Calculated properties

Crystal, Space group, Case, Functional, Remark, Result
glassy GeO2, -, "Ni_{Ge}, site-averaged", HSE06 hybrid DFT, this method failed its lab check; a learned potential made the glass, (+1/-1) charge transition level above the VBM 1.80 eV; (+1/-1) charge transition level below the CBM 3.43 eV
monoclinic TaVS, No. 14, -, r2SCAN meta-GGA, -, plasma energy 2.98 eV; √⟨v_F²⟩ 3.10 ×10⁵ m/s; product of electrical resistivity ρ and carrier mean free path λ 18.3 ×10⁻¹⁶ Ω m²; minimum unscreened plasma frequency 2.87 eV; maximum plasma frequency 3.16 eV; resistivity–mean free path product along the best axis 16.8 ×10⁻¹⁶ Ω m²
Bi in place of Ge or Si at the interface of SiO2 on Si0.75Ge0.25(001), -, 1.66×10¹⁴ per cm², HSE06 hybrid DFT, the reference site may not be converged; an idealized interface; this method failed its lab check, dopant energy at the interface relative to that in bulk Si0.75Ge0.25 -0.01 eV
tetragonal Li2TlAlTe4, No. 82, -, r2SCAN+rVV10, -, calculated energy band gap 1.2 eV
monoclinic La3RhSn3, No. 12, -, r2SCAN meta-GGA, -, number of electrons in occupied 5d states per La atom 2.1; DOS-weighted average of E − EF over occupied La 5d states -1.84 eV; number of electrons in occupied 4f states per La atom 0.1; DOS-weighted average of E − EF over occupied La 4f states -1.43 eV; number of electrons in occupied 4d states per Rh atom 8.4; DOS-weighted average of E − EF over occupied Rh 4d states -2.12 eV
triclinic NaAl11N12, No. 1, small pair separation, r2SCAN meta-GGA, -, minimum distance between the two sodium atoms 3.082 Å
tetragonal BaCuZnGa2, No. 119, -, r2SCAN meta-GGA, -, number of electrons in occupied 4s states per Ga atom 1.5; DOS-weighted average of E − EF over occupied Ga 4s states -6.08 eV; number of electrons in occupied 4p states per Ga atom 2.9; DOS-weighted average of E − EF over occupied Ga 4p states -2.19 eV
monoclinic C6H16I2N2Pd, No. 15, 1 GPa, r2SCAN meta-GGA, doubtful, orientationally averaged effective hole mass (harmonic average) 2.025 m₀